Calculated properties

## ZrFe₂Si₂ (zirconium iron silicide) (space group I4/mmm)
r2SCAN results
rigidity modulus: 82.2 GPa
Young's modulus: 211 GPa
Poisson's ratio ν: 0.28
crystal density: 6.03 g/cm^3
bulk modulus of elasticity: 161 GPa
universal anisotropic index: 1.2

## FeCo7 (space group Cmmm)
r2SCAN + SOC results
MAE/V: 0.12 MJ/m³
magnetocrystalline anisotropy energy: 0.0079 meV per magnetic atom
μ₀H_a: 0.14 T
magnetic hardness parameter κ: 0.19
upper limit of the energy product: 215 kJ/m³
spin magnetization μ₀M: 2.06 T

## BiNO2F6 (space group Cmmm), at 3 GPa
HSE06+BSE results
exciton binding energy (lowest direct state): 2.894 eV
energy of the first bright exciton: 3.029 eV

## SrCaU₂O₈ (strontium calcium uranium oxide) (space group R3̄m)
r2SCAN results
bulk modulus B: 150 GPa

## ordered InSb₀.₅P₀.₅ (space group I4̄2d)
r2SCAN and r2SCAN+rVV10 results
highest polar longitudinal optical phonon frequency: 327 cm^-1

## bismoclite (bismuth chloride oxide), interstitial O
r2SCAN+rVV10 with HSE06 band edges results
double donor level (+/2+) above Ev: 0.02 eV
double donor level (+/2+) below Ec: 3.56 eV
donor level (0/+) above Ev: 0.69 eV
donor level (0/+) below Ec: 2.89 eV
transition level (2-/0) above Ev: 2.60 eV
transition level (2-/0) below Ec: 0.98 eV

## GaP(110)–TaGe₂ interface
r2SCAN with HSE06 band edges results
remark: this method failed a lab check: a barrier's change between two contacts on one III–V crystal; this method failed a lab check: a barrier's change between two nitrides or other such compounds on Si or Ge
n-type SBH: 0.98 eV
p-type SBH: 1.25 eV

## YAB (yttrium aluminum borate) (space group R32), Mg incorporated on the Y sublattice
r2SCAN with HSE06 band edges results
remark: further charges may be stable
acceptor level (-/0) above Ev: 1.33 eV
acceptor level (-/0) below Ec: 6.03 eV

## cesium cadmium nitrite (CsCd(NO₂)₃) (space group R3)
r2SCAN results
elastic constant C15: -0.5 GPa

## bismuth selenite (Bi₂(SeO₃)₃) (space group P2₁/c), Cl incorporated on the O sublattice, 4e site at (0.06, 0.05, 0.43), most favorable growth conditions for the defect
r2SCAN with HSE06 band edges results
formation energy E_f of the defect with charge +1 for a Fermi level at the top of the valence band: -1.06 eV
formation energy E_f of the defect with charge 0 for a Fermi level at the top of the valence band: 1.47 eV
formation energy E_f of the defect with charge -1 for a Fermi level at the top of the valence band: 4.41 eV

## MoReS₄ (molybdenum rhenium sulfide) (space group Pm), isolated sheet, number of layers: 2
optPBE-vdW results
VBM depth below vacuum: 4.86 eV

## KMnAmWO6 (space group P21)
r2SCAN+U results
distance to the convex hull: 1 meV per atom
crystal density: 7.97 g/cm^3

## Sr₄NiRh₂C₅ (strontium nickel rhodium carbide) (space group C2/m)
r2SCAN results
partial DOS of Sr 4d states at EF per eV and Sr atom: 0.24
partial DOS of Ni 3d states at EF per eV and Ni atom: 0.75
partial DOS of Rh 4d states at EF per eV and Rh atom: 0.57
partial DOS of C 2p states at EF per eV and C atom: 0.26

## CuAl intermetallic (space group P6̄m2)
PBEsol results
calculated band-gap energy: 0.00 eV
experimental value: CuAl (C2/m): band gap = 0 eV (metallic, no gap)

## Nb2MoS4Se2 (space group P-6m2)
r2SCAN+rVV10 results
density of states within about 0.2 eV of the Fermi energy: 0.658 states/eV per atom

## ordered Ga₀.₅Al₁.₅O₃ (space group R3̄)
r2SCAN results
mean Ga Bader volume: 6.8 Å³
mean Al Bader volume: 3.2 Å³
mean O Bader volume: 11.9 Å³

## monoclinic hafnia, complex formed by Ta incorporated on the Hf sublattice and Sc incorporated on the Hf sublattice
r2SCAN results
E_rel (lowest found at r = 4.54 Å, q = 0, zero at the nearest pair): 0.12 eV

## titanium sesquisulfide (Ti₂S₃) (space group R3̄m)
r2SCAN+rVV10 results
lowest ω_opt(Γ) (< 0 if imaginary): 111.5 cm^-1

## Pu3TeBr7 (space group P3m1)
r2SCAN+rVV10 results
electron effective mass for density of states calculations: 13 m0
Nc at room temperature: 1.1e+21 cm⁻³
energy distance to the next-lowest conduction band with the same spin orientation: 0.00 eV
energy separation to the opposite-spin conduction band minimum: 1.67 eV
hole density-of-states effective mass: 11 m0
valence-band effective DOS at room temperature: 9.3e+20 cm⁻³

## Li2SiO3 (space group Cmc21)
r2SCAN+rVV10 results
crystal density: 2.58 g/cm^3
E_compound − E_competing phases: -45 meV per atom
E_coh: 5.53 eV atom⁻¹
experimental value: density = 2.52 g/cm³

## Tb₄N₂Te₃ (space group Pnna)
r2SCAN+rVV10 results
atomic volume: 25.8 A^3/atom

## niobium pentachloride (NbCl₅) (space group P2₁/c)
r2SCAN+rVV10 results
electron effective mass for density of states calculations: 18 m0
Nc at room temperature: 1.9e+21 cm⁻³
splitting between the lowest and second-lowest conduction bands: 0.00 eV
valence-band hole effective mass: 6.5 m0
hole density-of-states effective mass: 10 m0
valence-band effective DOS at room temperature: 8.1e+20 cm⁻³

## SiC(110) (F4̄3m) covered by B1 MgO(100)
r2SCAN+rVV10 with HSE06 band edges results
valence band step from SiC to MgO: -2.02 eV
conduction band step from SiC to MgO: 2.45 eV
experimental value: the interface of MgO with SiC (4H): valence band offset = 3.65 eV (in size, 8 degree miscut substrate, photoemission), conduction band offset = 0.92 eV (in size, 8 degree miscut substrate, photoemission)

## Ba3Ag2Zn4 (space group C2/m)
r2SCAN results
elastic constant C11: 42.8 GPa
elastic constant C12: 28.3 GPa
elastic constant C13: 26.6 GPa
elastic constant C22: 55.4 GPa
elastic constant C23: 29.0 GPa
elastic constant C33: 45.6 GPa

## SrSc₂S₄ (strontium scandium sulfide) (space group Pnma), F incorporated on the S sublattice, 4c site (0.09, 0.25, 0.57), most favorable growth conditions for this defect
r2SCAN with HSE06 band edges results
defect formation energy at mid-gap: 0.09 eV

## YMg₂Ag₃ intermetallic (space group P4/mmm)
r2SCAN results
E_form: -0.23 eV atom⁻¹

## cesium hexachloropalladate(IV) (Cs₂PdCl₆) (space group Fm3̄m)
r2SCAN+rVV10 results
lattice thermal conductivity along the a axis at room temperature from the Boltzmann transport equation with r2SCAN: 1.09 W m⁻¹ K⁻¹
component of the lattice thermal conductivity tensor along b at room temperature (DFT-r2SCAN, BTE): 1.09 W m⁻¹ K⁻¹
phonon thermal conductivity along the c axis at room temperature from r2SCAN Boltzmann transport calculations: 1.09 W m⁻¹ K⁻¹
MFP below which phonons contribute 50% of κ_lat at room temperature (r²SCAN, BTE): 14.8 nm
isotope-pure κph at room temperature, averaged over directions (BTE, r2SCAN): 1.09 W m⁻¹ K⁻¹
four-phonon (4ph) share of scattering among the phonons responsible for heat transport at room temperature from the Peierls–Boltzmann equation in r2SCAN: 15.2 %

## ordered Ba₀.₅Ca₀.₅Al₂ (space group P3̄m1)
r2SCAN results
atomic volume: 23.6 A^3/atom

## Ba₀.₇₅Ca₀.₂₅Al₄ (space group I4/mmm), random solid solution
r2SCAN results
mean Ba–Al NN distance: 3.55 Å
mean Ca–Al NN distance: 3.50 Å

## CaSbAsO₆ (space group P312)
PBEsol results
elastic-constant Debye temperature TD: 493.9 K

## In₄GaAs₄Sb(100) (space group I4̄m2), t_film = 8.6 Å
HSE06 results
VBM depth below vacuum: 5.01 eV

## AlPoBr (space group P21/c), at 300 K
r2SCAN+rVV10 results
median phonon group velocity (heat-carrying modes, κ_max direction): 1.1 km s⁻¹
median phonon lifetime (heat-carrying modes, κ_max direction): 9.6 ps